Calculated properties

With PBEsol, we obtain for hexagonal Sn2Se (P6_3/mmc) a volume of the conventional unit cell of 153.4 Å³, a number of atoms in the cell of 6 and a volume per atom of 25.57 Å³.
With r²SCAN, we obtain for monoclinic Zn3Ba2F10 (C2/m) a volume of the conventional unit cell of 817.2 Å³ and a number of formula units Z of 4.
With PBEsol, we obtain for trigonal Al3InSbAs3 (P3m1) a volume of the conventional unit cell of 205.6 Å³ and a number of atoms in the cell of 8.
Calculations on trigonal Ta3TiC2P2 (P3m1) with HSE06 yield a volume of the conventional unit cell of 104.6 Å³ and a number of atoms in the cell of 8.
With r²SCAN, we obtain for Ni3Si4 (C2/m) a volume of the conventional unit cell of 178.6 Å³ and a number of atoms in the cell of 14.
Calculations on monoclinic NbNi2O5 (P2) with r²SCAN+U yield a volume of the conventional unit cell (Z = 8) of 692.5 Å³ and a volume per atom of 10.82 Å³.
Calculations on monoclinic Ge3SiO8 (P2_1/c) with r²SCAN yield a volume of the conventional unit cell (24 atoms) of 214.1 Å³ and a volume per atom of 8.920 Å³.
Calculations on monoclinic In4As3PS8Se8 (C2) with PBEsol yield a volume of the conventional unit cell of 1264 Å³ and a number of formula units Z of 2.
Calculations on tetragonal Al2PAs (I-42d) with GFN1-xTB (tight binding) yield a volume of the conventional unit cell of 343.2 Å³ and a number of formula units Z of 4.
With PET-OMat-S (machine-learned potential), we obtain for LaPd2SbP (P4/nmm) a volume of the conventional unit cell of 207.0 Å³ and a number of atoms in the cell of 10.
With PBEsol, we obtain for cubic RuTe2 a volume of the conventional unit cell (Z = 4) of 259.1 Å³.
With r²SCAN, we obtain for tetragonal VH2 (I4/mmm) a volume of the conventional unit cell (6 atoms) of 39.60 Å³.
Calculations on orthorhombic Cu3Bi6S10I (Pnma) with vdW-DF-cx yield a volume of the conventional unit cell of 1866 Å³ and a number of formula units Z of 4.
Calculations on K2Na2MgZn3P4 (Fmm2) with r²SCAN+D3(BJ)-ATM yield a volume of the conventional unit cell (48 atoms) of 1012 Å³.
Calculations on tetragonal RuLuSi3 (I4mm) with r²SCAN yield a volume of the conventional unit cell (Z = 2) of 164.9 Å³.
With r²SCAN, we obtain for triclinic NbSc3Zn4Ag8F28 (P1) a volume of the conventional unit cell of 609.4 Å³ and a number of formula units Z of 1.
Calculations on CdCu3O4 (R3m) with PET-OMat-S (machine-learned potential) yield a volume of the conventional unit cell (hexagonal axes, 24 atoms) of 306.2 Å³.
Calculations on IrSiTe3 (R-3) with HSE06+D3 yield a volume of the conventional unit cell (hexagonal axes) of 727.5 Å³ and a number of atoms in the cell of 30.
Calculations on trigonal Zr3HfSe8 (P-3m1) with optB88-vdW yield a volume of the conventional unit cell (12 atoms) of 309.8 Å³ and a volume per atom of 25.81 Å³.
With r²SCAN, we obtain for orthorhombic CoLaSi2 (Cmcm) (remark: doubtful) a volume of the conventional unit cell of 288.7 Å³ and a number of atoms in the cell of 16.
With r²SCAN, we obtain for cubic AlCuNiTi (F-43m) a volume of the conventional unit cell of 206.5 Å³ and a number of formula units Z of 4.
With LDA, we obtain for orthorhombic Ga2Se3 (Pbcn) a volume of the conventional unit cell (Z = 4) of 407.0 Å³.
Calculations on monoclinic AlIn2Sc3N6 (C2/m) with PET-MAD-S 1.6 (machine-learned potential) yield a volume of the conventional unit cell of 269.7 Å³ and a number of formula units Z of 2.
Calculations on orthorhombic Cu3HfSe2S2 (Cmm2) with r²SCAN-L yield a volume of the conventional unit cell of 354.7 Å³ and a number of atoms in the cell of 16.